{"compound": "NiIr₂", "space_group": "P3̄m1, #164", "method": "PBEsol", "conventional cell volume [Å³]": 39.00, "number of atoms in the cell": 3}
{"compound": "Ga2Se2Te", "space_group": "R3m", "method": "optPBE-vdW", "conventional cell volume (hexagonal axes, Z = 3) [Å³]": 374.9}
{"compound": "InPdPtZr", "space_group": "Imm2, #44", "method": "r2SCAN", "conventional cell volume [Å³]": 143.3, "number of formula units Z": 2}
{"compound": "aluminum monoselenide", "space_group": "Fm3̄m, #225", "method": "HSE06", "conventional cell volume [Å³]": 159.0, "number of formula units Z": 4, "volume per atom [Å³]": 19.87}
{"compound": "RhIr₂", "space_group": "P4/mmm, #123", "method": "r2SCAN", "conventional cell volume (Z = 2) [Å³]": 84.24}
{"compound": "NiZr₂As₂", "space_group": "P6₃/mmc, #194", "method": "r²SCAN+rVV10", "conventional cell volume [Å³]": 173.6, "number of formula units Z": 2, "volume per atom [Å³]": 17.36}
{"compound": "Co₈Mn₃ScSi₄", "space_group": "Pm3̄m, #221", "method": "r2SCAN", "conventional cell volume (Z = 1) [Å³]": 180.0}
{"compound": "NbOCl2", "space_group": "C2", "method": "r²SCAN+D4", "conventional cell volume [Å³]": 328.8, "number of atoms in the cell": 16}
{"compound": "Al₃RuTa₂", "space_group": "P6₃/mmc, #194", "method": "mBEEF", "conventional cell volume (Z = 2) [Å³]": 179.6}
{"compound": "CdSiCTe", "space_group": "P3m1, #156", "method": "PBEsol", "conventional cell volume (Z = 1) [Å³]": 87.23}
{"compound": "In₂CS", "space_group": "P4̄m2, #115", "method": "PBEsol", "conventional cell volume (Z = 1) [Å³]": 81.76, "volume per atom [Å³]": 20.44}
{"compound": "BeZrO3", "space_group": "R-3c", "method": "r2SCAN", "conventional cell volume (hexagonal axes, Z = 6) [Å³]": 319.5, "volume per atom [Å³]": 10.65}
{"compound": "SnRh₂La", "space_group": "P6₃/mmc, #194", "method": "r2SCAN", "conventional cell volume [Å³]": 169.1, "number of formula units Z": 2}
{"compound": "B2 TiPd", "space_group": "Pm-3m", "method": "EAM (force field)", "conventional cell volume (Z = 1) [Å³]": 33.53}
{"compound": "PdTa", "space_group": "P4/nmm, #129", "method": "HSE06", "conventional cell volume [Å³]": 65.39, "number of atoms in the cell": 4}
{"compound": "BaSrGe4Sb4", "space_group": "P2/m", "method": "N12", "conventional cell volume [Å³]": 282.4, "number of formula units Z": 1}
{"compound": "SnBaLi₂STeSe₂", "space_group": "Cm, #8", "method": "HSE06", "conventional cell volume [Å³]": 449.2, "number of atoms in the cell": 16}
{"compound": "CsLaCu2S4", "space_group": "Pc", "method": "r2SCAN", "conventional cell volume (16 atoms) [Å³]": 370.6}
{"compound": "Al₇Cu₂Co", "space_group": "P4/mnc, #128", "method": "r2SCAN", "conventional cell volume [Å³]": 571.2, "number of formula units Z": 4, "volume per atom [Å³]": 14.28}
{"compound": "sodium ferrate", "space_group": "Cmcm, #63", "method": "r²SCAN+U", "conventional cell volume (28 atoms) [Å³]": 374.6}
{"compound": "AlLaSi₂O₇", "space_group": "C2, #5", "method": "PBEsol", "conventional cell volume (22 atoms) [Å³]": 255.1, "volume per atom [Å³]": 11.60}
{"compound": "GeSi3", "space_group": "P2/m", "method": "GFN1-xTB (tight binding)", "conventional cell volume (8 atoms) [Å³]": 180.4}
{"compound": "18R-zinc(II) sulfide", "method": "PBEsol", "conventional cell volume (hexagonal axes) [Å³]": 691.2, "number of formula units Z": 18, "volume per atom [Å³]": 19.20}
{"compound": "Na2ScSbSe4", "space_group": "R-3m", "method": "r²SCAN+rVV10", "conventional cell volume (hexagonal axes) [Å³]": 573.6, "number of atoms in the cell": 24}
{"compound": "Fe3Sn", "space_group": "Pm-3n", "method": "PET-OMat-S (machine-learned potential)", "conventional cell volume (8 atoms) [Å³]": 112.0, "volume per atom [Å³]": 14.00}
{"compound": "CuLiCl₂", "space_group": "P4/mmm, #123", "method": "PBEsol", "conventional cell volume [Å³]": 63.55, "number of formula units Z": 1}
{"compound": "In₂Ga₂As₃Sb", "space_group": "Cmm2, #35", "method": "r2SCAN", "conventional cell volume [Å³]": 434.0, "number of formula units Z": 2, "volume per atom [Å³]": 27.13}
{"compound": "Ta₄Mn₄Cu₂O₁₅", "space_group": "R3̄c, #167", "method": "r²SCAN+U", "conventional cell volume (hexagonal axes) [Å³]": 1794, "number of formula units Z": 6}
{"compound": "WAs2", "space_group": "I4/mcm", "method": "rev-vdW-DF2", "conventional cell volume [Å³]": 206.0, "number of formula units Z": 4}
{"compound": "Ge₃C", "space_group": "P4̄m2, #115", "method": "AM05", "conventional cell volume (4 atoms) [Å³]": 68.44}
{"compound": "RuNiNd₂O₆", "space_group": "P2₁/c, #14", "method": "r2SCAN", "conventional cell volume (20 atoms) [Å³]": 239.8}
{"compound": "BaCaBiF", "space_group": "P4/nmm", "method": "PBEsol", "conventional cell volume [Å³]": 235.6, "number of formula units Z": 2}